At the r2SCAN with HSE06 band edges level, interstitial H in Cu2MgO4 [I41/a] (in equilibrium with the phases into which the crystal would decompose) shows a formation energy with Fermi level at valence band top (charge +1) of -0.73 eV and a formation energy with Fermi level at valence band top (charge 0) of 1.27 eV.
At the r2SCAN meta-GGA level, FeCo5Ga6 [Immm] shows a volume of 12 Å³/atom.
At the r2SCAN+rVV10 level, MgCdTe2 [Pmn21] shows a bulk modulus of 40 GPa.
According to r2SCAN+rVV10 with HSE06 band edges, the point defect Pb_Tl in LiTlS [P4/nmm] has a transition level above valence band (+1/0) of 1.51 eV and a transition level below conduction band (+1/0) of 0.00 eV.